DFT results

compound & space group & method & MLIP ratio of the top to the bottom of the first phonon gap (1 if gapless) & vibrational zero-point energy calculated with a machine learning force field [meV/atom] & vibrational entropy at 298 K by a learned potential [J/(mol K)] & harmonic heat capacity at 298 K by a learned potential [J/(mol K)] \\
\hline
MoTc$_2$Ga$_2$Ge$_4$ & I4mm & PET-MAD, harmonic (on a structure that the potential relaxed and DFT didn't) & 1 & 33.1 & 274.5 & 210.6 \\